## tetragonal Mg3Ca5 in P4/mmm, no. 123
DFT (r2SCAN) results
color coordinate L*: 82
CIELAB a*: 4
CIE b*: 8
CIELAB chroma C*: 9

## Ca2Rh3ZnGe4 in P-4m2
DFT (r2SCAN) results
electron occupation of the 4d subshell per rhodium atom: 8.5
Rh 4d-band center vs. EF (occupied states): -2.73 eV
electron occupation of the 3d subshell per zinc atom: 9.9
Zn 3d-band center vs. EF (occupied states): -7.65 eV
electron occupation of the 4s subshell per germanium atom: 1.5
Ge 4s-band center vs. EF (occupied states): -9.10 eV

## CuAs3 in Pmmn
DFT (r2SCAN) results
D_calc: 5.54 g/cm^3
E_coh: 3.13 eV/atom
density of states at the Fermi energy: 0.186 per eV per atom

## PbSiGe2 in Amm2, on the lattice of SnSiGe2
hybrid DFT (HSE06) results
calculated bandgap energy: 0.00 eV

## Ta(110) deposited on rock salt-type CaO(001)
r2SCAN+rVV10 results
interfacial separation: 2.50 angstrom

## tetragonal Al2GaZn in P4/mmm, no. 123
DFT (r2SCAN) results
dip position in the reflection spectrum: 690 nm
R_min at the reflectivity dip: 81 %

## half-Heusler SnNiHf
hybrid DFT (HSE06) results
high-frequency relative permittivity: 17.9
index of refraction: 4.23
optical anisotropy Δn: 0.000
normal-incidence reflectance below the band gap: 0.381
electronic contribution to the polarizability: 11.4 Å³ per formula unit

## tetragonal Ga3ZnAs4 in I-42m, no. 121
DFT (r2SCAN) results
calculated bandgap energy: 0.00 eV

## triclinic BiK3O4 in P-1, no. 2, T/K = 300
DFT (r2SCAN) results
force from third-order IFCs as % of that from second-order IFCs at classical thermal displacements: 20
four-phonon percentage of the total scattering rate of heat-carrying phonons: 17
wave-like tunneling share of κL in percent: 25

## beta-brass (ZnCu), (111) biaxial strain, ε = +1.5%
DFT-PBEsol results
average DOS within approximately ±0.2 eV of the Fermi level: 0.247 states/eV per atom
average band velocity magnitude at EF: 12.93 10⁵ m/s
strain-induced change in total energy: 4.041 meV/atom
direction-averaged in-plane stress σip (positive for tension): 3.940 GPa

## ScCl3·6H2O in P21/c
r2SCAN+rVV10 results
C46: 1.6 GPa

## monoclinic ReMgBa2N4 in P2_1/m, no. 11
DFT (r2SCAN) results
Fermi-level density of states: 0.45 per eV per atom

## monoclinic AsSe2 in C2, no. 5
r2SCAN+rVV10 and r2SCAN results
C11: 85.1 GPa
C12: 20.1 GPa
C13: 16.7 GPa
C22: 26.9 GPa
C23: 5.2 GPa
C33: 22.2 GPa

## monoclinic C5H8O7P2S2 in C2/c, no. 15
r2SCAN+rVV10 results
energy spacing of the two uppermost valence bands: 0.30 eV

## GaAs, Mg-H pair (Mg_Ga–H_i)
hybrid DFT (HSE06) results
metastable (1−/2−) CTL above the VBM: 0.67 eV
metastable (1−/2−) CTL below the CBM: 0.68 eV

## tetragonal RuFeCaSi2 in I-4m2, no. 119
DFT (r2SCAN) results
remark: metallic, and in good metals electrons carry most of the heat
B/G ratio: 1.78
speed of sound (longitudinal): 6.42 km s⁻¹
transverse sound velocity: 3.64 km s⁻¹
Debye-averaged speed of sound: 4.04 km s⁻¹
θD: 475 K
minimum lattice thermal conductivity: 1.2 W/(m K)

## orthorhombic V3Ti in Cmcm, no. 63
DFT (r2SCAN) results
volume per atom: 14.8 Å³/atom

## tetragonal Fe2V in I4/mmm, no. 139
DFT (r2SCAN) results
C11: 272 GPa
C12: 113 GPa
C13: 94.4 GPa
C33: 274 GPa
C44: 98.9 GPa
C66: 114 GPa

## CuFeP2 in P21/m
PBEsol+DMFT results
largest paramagnetic-state d-shell local moment at long times: 0.099 μ_B
max. instantaneous d moment: 1.608 μ_B
quasiparticle mass enhancement: 1.147

## rhombohedral AgNa4At5 in R-3m, no. 166
r2SCAN+rVV10 shifted to the HSE06 gap results
calculated absorption onset relative to the band gap: 0.52 eV
direct absorption onset at α = 10 μm⁻¹: 4.22 eV
α_direct at λ = 589 nm: 0.00 per μm
theoretical maximum power conversion efficiency of a 0.5 μm thick solar cell from direct absorption: 3.5 %

## triclinic C12H12Cl4N2Pd in P-1, no. 2
r2SCAN+rVV10 results
n-type DOS effective mass: 1.4 m_e
effective density of states in the conduction band at 300 K: 4.2e+19 cm^-3
energy of the next conduction band above the lowest one: 0.56 eV
hole effective mass: 4.0 m_e
hole density-of-states effective mass: 6.6 m_e
effective density of states for holes at T = 300 K: 4.2e+20 cm^-3

## tetragonal ZnP4 in P4_12_12, no. 92, C substituting for P, Wyckoff position 8b at (0.07, 0.68, 0.8), most favourable chemical potential limit for the defect
r2SCAN with HSE06 band edges results
remark: further charges may be stable
energy of formation for net charge 0 with the electron chemical potential at the VBM: 1.88 eV
energy of formation for net charge -1 with the electron chemical potential at the VBM: 2.43 eV

## tetragonal GeVO4 in I4_1md, no. 109
hybrid DFT (HSE06) results
largest absolute integrated magnetization in any V atomic sphere: 0.81 μ_B

## cubic PdRb2F6 in Fm-3m, no. 225, Sr substituting for Rb, growth conditions giving the lowest defect formation energy
r2SCAN with HSE06 band edges results
remark: further charges may be stable; Its formation energy is below zero at every Fermi level, so either the crystal takes up this defect in bulk, or a competing phase that would limit it isn't listed
defect formation energy with EF halfway between the VBM and CBM: -0.12 eV

## orthorhombic SnAlCu6 in Pmm2, no. 25
DFT (r2SCAN) results
shear modulus G: 52.1 GPa
E: 139 GPa
Poisson ratio (ν): 0.33
D_calc: 8.38 g/cm^3
inverse volume compressibility: 137 GPa
universal anisotropy index (5G_V/GR + KV/KR − 6): 0.24

## rhombohedral NiV3S6 in R-3, no. 148
hybrid DFT (HSE06) results
remark: doubtful
largest local magnetic moment (spin contribution): 1.730 μ_B

## trigonal V6N in P-31m, no. 162
MACE-MPA-0 (machine-learned potential) results
volume per atom: 12.5 Å³/atom

## monoclinic Co4TaGe4 in C2/m, no. 12
DFT (r2SCAN) results
remark: the magnetic order is undecided
maximum on-site magnetic moment: 0.59 μ_B
magnetization: 0.00 T
absolute value of the spin polarization at EF: 0.00 %
lowest energy among non-FM spin configurations, referenced to FM: -3 meV per magnetic atom

## orthorhombic AgRb2Cl3 in Pnma, no. 62
r2SCAN+rVV10 results
isochoric specific heat capacity (298 K): 0.378 kJ/(kg K)

## tetragonal Ca2Cs3F7 in I4/mmm, no. 139
hybrid DFT (HSE06) results
calculated bandgap energy: 8.35 eV

## cubic Cu3SbS4 in P-43m, no. 215
DFT-PBEsol results
average DOS within approximately ±0.2 eV of the Fermi level: 0.283 states/eV per atom
Voigt–Reuss–Hill shear modulus: 25.59 GPa
Young's modulus (Voigt–Reuss–Hill average): 69.53 GPa
C11: 104.5 GPa
C12: 70.92 GPa
C44: 33.95 GPa

## orthorhombic AgPd2Ca6 in Immm, no. 71
DFT (r2SCAN) results
plasma frequency: 2.84 eV
vF,rms: 3.96 ×10⁵ m/s
resistivity–mean free path product (ρλ): 25.6 ×10⁻¹⁶ Ω m²
lowest Drude plasma frequency: 2.82 eV
plasma frequency along the direction where it is highest: 2.89 eV
product of resistivity and electron mean free path along the most favourable axis: 25.5 ×10⁻¹⁶ Ω m²